r2SCAN+rVV10 gives a-Al19.3Hf11.4Ta5O64.3 (remark: a learned potential made the glass; this method failed its lab check; its conductivities tend to be low) an Allen-Feldman thermal conductivity at 600 K of 1.08 W m⁻¹ K⁻¹.
r2SCAN+rVV10 predicts that amorphous Hf<sub>0.8</sub>Y<sub>0.12</sub>Sr<sub>0.08</sub>O<sub>1.697</sub>N<sub>0.108</sub> (remark: a learned potential made the glass; this method failed its lab check; its conductivities tend to be low) has an Allen-Feldman thermal conductivity at 600 K of 0.901 W m⁻¹ K⁻¹.
r2SCAN+rVV10 predicts that a-Ti30.3Si3O66.7 (remark: a learned potential made the glass; this method failed its lab check; its conductivities tend to be low) has an Allen-Feldman thermal conductivity at 100 K of 0.505 W m⁻¹ K⁻¹, an Allen-Feldman thermal conductivity at 150 K of 0.747 W m⁻¹ K⁻¹, an Allen-Feldman thermal conductivity at 200 K of 0.924 W m⁻¹ K⁻¹, an Allen-Feldman thermal conductivity at 250 K of 1.05 W m⁻¹ K⁻¹, an Allen-Feldman thermal conductivity at 400 K of 1.26 W m⁻¹ K⁻¹ and an Allen-Feldman thermal conductivity at 500 K of 1.33 W m⁻¹ K⁻¹.
r2SCAN+rVV10 predicts that amorphous Y39Hf31Zr30 oxynitride with 29% N (remark: a learned potential made the glass; this method failed its lab check; its conductivities tend to be low) has an Allen-Feldman thermal conductivity at 600 K of 0.999 W m⁻¹ K⁻¹.
r2SCAN+rVV10 predicts that a-Si35.3O53.1N11.7 (remark: a learned potential made the glass; this method failed its lab check; its conductivities tend to be low) has an Allen-Feldman thermal conductivity at 100 K of 0.453 W m⁻¹ K⁻¹, an Allen-Feldman thermal conductivity at 150 K of 0.661 W m⁻¹ K⁻¹, an Allen-Feldman thermal conductivity at 200 K of 0.810 W m⁻¹ K⁻¹, an Allen-Feldman thermal conductivity at 250 K of 0.919 W m⁻¹ K⁻¹, an Allen-Feldman thermal conductivity at 400 K of 1.11 W m⁻¹ K⁻¹ and an Allen-Feldman thermal conductivity at 500 K of 1.19 W m⁻¹ K⁻¹.
r2SCAN+rVV10 predicts that a-SiAsTe (atomic ratio Si:As:Te = 25:32:43) (remark: a learned potential made the glass; this method failed its lab check; its conductivities tend to be low) has an Allen-Feldman thermal conductivity at 100 K of 0.117 W m⁻¹ K⁻¹, an Allen-Feldman thermal conductivity at 150 K of 0.123 W m⁻¹ K⁻¹, an Allen-Feldman thermal conductivity at 200 K of 0.126 W m⁻¹ K⁻¹, an Allen-Feldman thermal conductivity at 250 K of 0.127 W m⁻¹ K⁻¹, an Allen-Feldman thermal conductivity at 400 K of 0.129 W m⁻¹ K⁻¹ and an Allen-Feldman thermal conductivity at 500 K of 0.130 W m⁻¹ K⁻¹.
r2SCAN+rVV10 predicts that a-La21.8Hf15.2O63 (remark: a learned potential made the glass; this method failed its lab check; its conductivities tend to be low) has an Allen-Feldman thermal conductivity at 100 K of 0.414 W m⁻¹ K⁻¹, an Allen-Feldman thermal conductivity at 150 K of 0.550 W m⁻¹ K⁻¹, an Allen-Feldman thermal conductivity at 200 K of 0.643 W m⁻¹ K⁻¹, an Allen-Feldman thermal conductivity at 250 K of 0.706 W m⁻¹ K⁻¹, an Allen-Feldman thermal conductivity at 400 K of 0.798 W m⁻¹ K⁻¹ and an Allen-Feldman thermal conductivity at 500 K of 0.824 W m⁻¹ K⁻¹.
r2SCAN+rVV10 gives a-Si30.2Y10.6O24.9N34.3 (remark: a learned potential made the glass; this method failed its lab check; its conductivities tend to be low) an Allen-Feldman thermal conductivity at 600 K of 1.11 W m⁻¹ K⁻¹.